Simulation summary

r2SCAN run on orthorhombic PdZn₂In (Cmcm) finished: unscreened plasma energy of free electrons = 7.02 eV, least unscreened plasma energy over polarisations = 6.09 eV, lowest plasmon = 12.15 eV, plasmonic quality −ε1/ε2 at 633 nm = 0.56, sunlight absorbed by an opaque piece = 26 %, daylight through a 10 nm film = 21 %
r²SCAN+U+rVV10 run on monoclinic Ni(NO₃)₂·2H₂O (P2₁/c) finished: rms displacement along one axis at 298 K (Ni) = 0.094 Å, rms displacement along one axis at 298 K (N) = 0.103 Å, rms displacement along one axis at 298 K (H) = 0.206 Å, rms displacement along one axis at 298 K (O) = 0.123 Å